When VSi2 in Fddd (in the unit cell of TiSi2) is calculated with AM05, the calculated band gap is 0.0 eV. Experiment gives unstrained VSi2 (P6222) a band gap of 0 eV (a metal, no gap).
When amorphous La53Ti35Y12 oxide is calculated with r²SCAN+rVV10 (remark: a learned potential made the glass), the isochoric specific heat capacity from harmonic phonons at 100 K is 0.189 kJ/(kg K), the isochoric specific heat capacity from harmonic phonons at 150 K is 0.276 kJ/(kg K), the isochoric specific heat capacity from harmonic phonons at 200 K is 0.339 kJ/(kg K), the isochoric specific heat capacity from harmonic phonons at 250 K is 0.383 kJ/(kg K), the isochoric specific heat capacity from harmonic phonons at 300 K is 0.415 kJ/(kg K) and the isochoric specific heat capacity from harmonic phonons at 400 K is 0.454 kJ/(kg K).
We ran r2SCAN meta-GGA on PtAlCrO6 in P42nm and found that its bulk modulus is 248 GPa.
When a neutral hafnium-site vacancy (VHf) (next to 4 Ge) in Hf3Ge in P1 (supercell of 32 atoms, under hafnium-rich conditions) is calculated with r²SCAN-L (remark: doubtful: it includes the strain energy of another functional's geometry), the formation energy is 2.8 eV.
When Sc3Ni2Zn in P4/mmm ((100)-plane biaxial strain: +2.4%) is calculated with r2SCAN meta-GGA, the lowest ω_opt(Γ) (< 0 if imaginary) is 90.87 cm^-1.
We ran HSE06+D3 on zincblende ZnPo and found that its heat of formation is -0.3 eV atom⁻¹.
We ran r2SCAN meta-GGA on La2Ga2Sn in P4/mbm and found that its resistivity × MFP, worst axis is 50.9 ×10⁻¹⁶ Ω m².
When a neutral sulfur-site vacancy (VS) (site 1 of 4) in MgZn7S4Se4 in P3m1 (pure-element reservoirs, 48-atom supercell) is calculated with r2SCAN meta-GGA, the formation energy is 4.2 eV.
We ran r2SCAN meta-GGA on the (100) TmCoGa5 surface in P4/mmm (outermost layer half a layer of Ga, subsurface TmCoGa2) and found that its shift of the outer Ga atoms toward the vacuum, relative to the slab midplane is -0.01 angstrom.
We ran r2SCAN meta-GGA on K2Ac2Ti3O10 in I4/mmm and found that its hole effective mass in the ab plane is 1.8 m_0 and its hole mass parallel to the c-axis is 28 m_0.
When Sm4O4Se3 in Amm2 is calculated with r2SCAN meta-GGA, the m*_DOS (electrons) is 0.74 m_0, the NC (300 K) is 1.6e+19 per cm³, the energy offset of the second conduction band from the first is 1.35 eV, the effective mass (holes) is 0.68 m_0, the hole density-of-states effective mass is 1.1 m_0 and the NV (300 K) is 2.9e+19 per cm³.
We ran r²SCAN+rVV10 on PdCrSe4 in C2/m and found that its largest spin magnetic moment in an atom-centered sphere is 2.72 Bohr magnetons.
When the (010) Cu2AuGa surface in Pmmn (outermost layer half a layer of AuGa, subsurface 2 Cu) is calculated with r2SCAN meta-GGA, the mean of the two principal surface stresses (tension positive) is 1.1 N/m.
When CrNi3As4 in P2/m is calculated with r2SCAN meta-GGA, the arsenic 4p occupation number per atom is 3.6 and the centre of gravity of the occupied As 4p states with respect to the Fermi energy is -4.15 eV.
When LaPd2B2C in I4/mmm is calculated with MS-PBEl, the heat of formation is -0.6 eV atom⁻¹.
When BaV2O6 in C222 is calculated with r2SCAN meta-GGA (remark: signs depend on the cell's orientation), the SHG coefficient d14 is 0.46 pm/V.
We ran r²SCAN-L on Nb3Ta2Mo4 in P-3m1 and found that its mean atomic volume is 17 Å³ per atom.
We ran r2SCAN meta-GGA on amorphous Co66B22Ta12 (remark: a learned potential made the glass) and found that its density is 10.1 g/cm^3.
When SrIrAl3 in Imma is calculated with r2SCAN meta-GGA, the resistivity × MFP, worst axis is 62.1 ×10⁻¹⁶ Ω m².
When a vacancy of Cd next to a vacancy of Cd in zinc-blende CdTe in F-43m is calculated with HSE06 hybrid DFT (remark: v_Cd–v_Cd(0) can rearrange into a lower defect; the host may rearrange around v_Cd–v_Cd(0); v_Cd–v_Cd can rearrange into a lower defect), the transition level ε(0/-2) measured from the VBM is 0.79 eV and the transition level ε(0/-2) measured down from the CBM is 0.72 eV.
We ran GGA-PBEsol on MnAuZn6 in P4/mmm (spins alternating (001) planes) and found that its magnetic moment is 0.0 μB per atom.
When ZnInON in Pmc21 is calculated with r2SCAN meta-GGA, the electric field gradient (EFG) Vzz at zinc nuclei is -8.07 ×10²¹ V/m², the asymmetry parameter of the electric field gradient at Zn is 0.46, the Zn quadrupolar coupling constant CQ (absolute value) is 23.8 MHz, the max. NQR freq. (Zn) is 6.88 MHz, the electric field gradient (EFG) Vzz at indium nuclei is -16.3 ×10²¹ V/m² and the asymmetry parameter of the electric field gradient at In is 0.65.
When GeBi2Te4 in R-3m (+0.75% uniaxial strain along [1-100]) is calculated with GFN1-xTB (tight binding), the lowest ω_opt(Γ) (< 0 if imaginary) is -151.0 cm^-1.
When the (10-11) Ba3ZnO4 surface in R-3c (outermost layer half a layer of O, subsurface Ba, from the bulk band edges) is calculated with HSE06 hybrid DFT, the surface ionization energy is 4.7 eV.